Computed values

compound, symmetry, case, functional, remark, result
La4 O8 Si1, Pnma, "Vac_La, direct coordinates 0.22 0.25 0.03, Wyckoff symbol 4c", r²SCAN with HSE06 band edges, -, unpaired electrons (charge +1) 2; unpaired electrons (charge 0) 1; unpaired electrons (charge -1) 0.00; unpaired electrons (charge -2) 1; unpaired electrons (charge -3) 0.00
GaSe, P-6m2, "Sb on Se's site, site 2i at 2/3 1/3 0.15", r²SCAN+rVV10 with HSE06 band edges, -, unpaired electrons (charge 0) 1; unpaired electrons (charge -1) 0.00
moganite (SiO₂), -, "N_O, 8f (0.21, 0.43, 0.69)", r²SCAN with HSE06 band edges, -, unpaired electrons (charge +1) 2; unpaired electrons (charge 0) 1; unpaired electrons (charge -1) 0.00
trigonal YOF, -, Moᵢ, r²SCAN with HSE06 band edges, further charges may be stable, unpaired electrons (charge 0) 0.00
Pd1 Se2, P2₁/c, F_Se, r²SCAN+rVV10 with HSE06 band edges, further charges may be stable, unpaired electrons (charge 0) 1; unpaired electrons (charge -1) 0.00
F3 Y1, P6₃/m, La_Y, r²SCAN with HSE06 band edges, -, unpaired electrons (charge 0) 0.00; unpaired electrons (charge -1) 1
As1 F1 S1, P2₁/m, S_F, r²SCAN+rVV10 with HSE06 band edges, -, unpaired electrons (charge +1) 0.00; unpaired electrons (charge 0) 1; unpaired electrons (charge -1) 0.00
S3 Y2, Pnma, "Mg_Y, direct coordinates 0.01 0.25 0.19, Wyckoff symbol 4c", r²SCAN with HSE06 band edges, -, unpaired electrons (charge +1) 0.00; unpaired electrons (charge 0) 1; unpaired electrons (charge -1) 0.00
Ga1 Nb1 O6 Sr2, I4/m, Vac_Sr, r²SCAN with HSE06 band edges, further charges may be stable, unpaired electrons (charge +2) 0.00; unpaired electrons (charge -1) 1; unpaired electrons (charge -2) 0.00
O5 P1 Ta1, Pnma, Vac_Ta, r²SCAN with HSE06 band edges, "further charges may be stable; By its imaginary polar vibration the perfect crystal would distort at 0 K, and these numbers are for the undistorted form", unpaired electrons (charge +3) 0.00; unpaired electrons (charge +2) 1; unpaired electrons (charge 0) 3; unpaired electrons (charge -1) 2; unpaired electrons (charge -3) 0.00; unpaired electrons (charge -5) 0.00
MgMoTeO6, P21212, Cr on Mg's site, r²SCAN+rVV10 with HSE06 band edges, further charges may be stable, unpaired electrons (charge +3) 1; unpaired electrons (charge +1) 3; unpaired electrons (charge 0) 4
alpha-Ga₄GeO₈, -, "Cl_O, lattice site 4i, frac. coords [0.35, 0, 0.54]", r²SCAN with HSE06 band edges, further charges may be stable, unpaired electrons (charge +1) 0.00; unpaired electrons (charge 0) 1